formula; space group; method; computed E_gap [eV]; observed
CeAl2; I41/amd, tetragonal; r2SCAN meta-GGA; 0.00; CeAl2 (Fd-3m): band gap = 0 eV (a metal, no gap)